amorphous silicon-nitrogen-oxygen-hydrogen (53 at.% Si, 26 at.% N, 8 at.% O and 13 at.% H, density 2.185 g/cm³) by r²SCAN+rVV10 (remark: a learned potential made the glass) → vibrational entropy at 300 K 1.64 k_B per atom, phonon zero-point energy 108 meV/atom
a-SiN:H (30 at.% Si, 22 at.% N and 48 at.% H, density 2.353 g/cm³) by r²SCAN+rVV10 (remark: a learned potential made the glass; the glass is under strong stress) → vibrational entropy at 300 K 1.022 k_B per atom, phonon zero-point energy 169 meV/atom
amorphous As32Ge24Te44 by r²SCAN+rVV10 (remark: a learned potential made the glass) → vibrational entropy at 300 K 5.26 k_B per atom, phonon zero-point energy 23.3 meV/atom
amorphous As29Ge23S24Se24 by r²SCAN+rVV10 (remark: a learned potential made the glass) → vibrational entropy at 300 K 4.34 k_B per atom, phonon zero-point energy 33.0 meV/atom